Simulation summary

Q: What does MS1 give for Au3Ag in I4/mmm?
A: The cell volume is 135.0 Å³ and the number of atoms in the cell is 8.

Task: estimate the r2SCAN meta-GGA result for MnNb2B2 in P4/mbm.
Answer: cell volume 115.1 Å³ and number of formula units Z 2

Q: What does DFT (PBE) give for AlB2-type ZrB2?
A: The cell volume (3 atoms) is 30.72 Å³.

Q: What does r2SCAN meta-GGA give for HfPu2Li3Se6 in C2/m?
A: The cell volume is 559.2 Å³ and the number of atoms in the cell is 24.

Task: estimate the vdW-DF3-opt2 result for NbH in Cccm.
Answer: cell volume 82.19 Å³, number of atoms in the cell 8 and volume per atom 10.27 Å³

Q: What does r2SCAN meta-GGA give for Mg3Nb6O11 in P-3m1?
A: The cell volume is 236.6 Å³ and the number of formula units Z is 1.

Task: estimate the r2SCAN meta-GGA result for LiK3Si4 in Pnma.
Answer: cell volume 953.6 Å³ and number of atoms in the cell 32

Q: What does SOGGA11 give for In5C3N in P63mc?
A: The cell volume (Z = 2) is 306.1 Å³.

Task: estimate the DFT (PBEsol) result for SrZrO3 in R3m.
Answer: cell volume (hexagonal axes) 212.7 Å³, number of formula units Z 3 and volume per atom 14.18 Å³

Task: estimate the DFT (PBEsol) result for Ni6CoPd in P4/mmm.
Answer: cell volume 87.68 Å³, number of atoms in the cell 8 and volume per atom 10.96 Å³

Task: estimate the DFT (PBEsol) result for BiSnAu2 in Cm.
Answer: cell volume 762.4 Å³, number of formula units Z 8 and volume per atom 23.83 Å³

Task: estimate the PET-OMAD-S (machine-learned potential) result for Ta5Pd in C2/m.
Answer: cell volume (Z = 2) 206.1 Å³ and volume per atom 17.17 Å³

Q: What does r2SCAN+U give for SrFe2O5 in Amm2?
A: The cell volume is 207.4 Å³ and the number of formula units Z is 2.

Task: estimate the HSE06 hybrid DFT result for PdNb8 in Fmmm.
Answer: cell volume 626.8 Å³, number of atoms in the cell 36 and volume per atom 17.41 Å³

Q: What does HSE06 hybrid DFT give for Ru3Cr in Pm-3m?
A: The cell volume is 51.33 Å³ and the number of formula units Z is 1.

Task: estimate the optB88-vdW result for Pb2Li2Se3 in C2/m.
Answer: cell volume 363.2 Å³ and number of atoms in the cell 14